Computed values

α-bismuth oxide in No. 14; DFT (PBE); volume of the unit cell 346.6 Å³; number of atoms in the cell 20
BaZn in No. 221; HSE06 hybrid DFT; unit-cell volume 70.57 Å³; number of formula units Z 1; volume per atom 35.28 Å³
Bi2Se3 in C2/m; r²SCAN+rVV10; volume of the conventional unit cell 575.6 Å³; number of atoms in the cell 20
BaCa2P2 in P-3m1; DFT (PBEsol); unit cell volume 149.4 Å³; number of formula units Z 1
Nb3AlC2 in No. 194; PET-OMat-S (machine-learned potential); unit cell volume (12 atoms) 164.5 Å³
CaBaTi2O6 in No. 25; MACE-MPA-0 (machine-learned potential) (remark: doubtful: it relaxed to a cell whose proportions differ from the given one's by over 8%); volume of the unit cell 131.6 Å³; number of formula units Z 1; volume per atom 13.16 Å³
Ag2HgSiS4 in No. 121; PET-OMat-S (machine-learned potential); cell volume (16 atoms) 367.7 Å³
Sr2P in No. 164; r²SCAN+rVV10; unit cell volume 127.6 Å³; number of formula units Z 1
Sc2MgPd9 in No. 123; r2SCAN meta-GGA; volume of the unit cell 186.5 Å³; number of atoms in the cell 12
Hg2Be4S3Se3 in No. 156; r2SCAN meta-GGA; volume of the conventional unit cell 232.4 Å³; number of formula units Z 1
In3AlP4 in No. 160; HSE06 hybrid DFT; volume of the unit cell (hexagonal axes, 24 atoms) 583.8 Å³
Pr2Fe3CoSi4 in P4mm; DFT (PBE); unit cell volume (Z = 1) 158.1 Å³
B2 cadmium oxide; DFT-LDA; unit-cell volume (2 atoms) 22.92 Å³
GST in No. 8; DFT (PBEsol); unit cell volume (18 atoms) 534.5 Å³
TiPt6Sn in P4/mmm; optB88-vdW; conventional cell volume (Z = 1) 129.3 Å³
ThMoB4 in No. 65; r2SCAN meta-GGA; unit cell volume (Z = 4) 273.4 Å³; volume per atom 11.39 Å³
Cd2Mg4S5Se in No. 160; HSE06 hybrid DFT; cell volume (hexagonal axes) 870.8 Å³; number of atoms in the cell 36
Cs3WO3F3 in No. 146; r2SCAN meta-GGA; cell volume (hexagonal axes) 648.8 Å³; number of formula units Z 3
NbRh8 in No. 139; GFN1-xTB (tight binding); unit cell volume (18 atoms) 253.9 Å³; volume per atom 14.11 Å³
TiIn in Pmma; DFT (PBEsol); unit cell volume (4 atoms) 74.50 Å³; volume per atom 18.62 Å³
Li4Fe3AlO8 in No. 166; r²SCAN+U; volume of the unit cell (hexagonal axes, 48 atoms) 424.8 Å³
cadmium in No. 166; vdW-DF-cx (remark: doubtful: it relaxed to a cell whose proportions differ from the given one's by over 8%); unit cell volume (hexagonal axes, 3 atoms) 63.35 Å³
Zr4TeSSe6 in No. 6; PET-OMAD-S+D3(BJ) (machine-learned potential); volume of the unit cell 278.3 Å³; number of formula units Z 1; volume per atom 23.19 Å³
LaRh3Si2 in No. 74; r²SCAN+rVV10; conventional cell volume (Z = 4) 390.7 Å³
CdZnSeTe in No. 156; DFT (PBE); unit cell volume 118.9 Å³; number of formula units Z 1; volume per atom 29.72 Å³
MgGa2TiO6 in P-3m1; r2SCAN meta-GGA; cell volume (Z = 1) 126.7 Å³
SeO2 in P43212; DFT (PBEsol); unit cell volume (12 atoms) 168.1 Å³
BaVC in No. 25; r2SCAN meta-GGA; conventional cell volume (72 atoms) 1943 Å³; volume per atom 26.99 Å³
Na3TaTe4 in No. 160; DFT (PBEsol); volume of the unit cell (hexagonal axes, 24 atoms) 738.4 Å³
Hg2BeSTe2 in No. 119; PET-MAD-S 1.6 (machine-learned potential); cell volume 332.6 Å³; number of formula units Z 2
Cu2MnAl Heusler alloy in Fm-3m; rev-vdW-DF2; volume of the conventional unit cell (16 atoms) 205.0 Å³; volume per atom 12.81 Å³
CuHfN2 in P3m1; DFT (PBE); volume of the unit cell (Z = 1) 47.64 Å³; volume per atom 11.91 Å³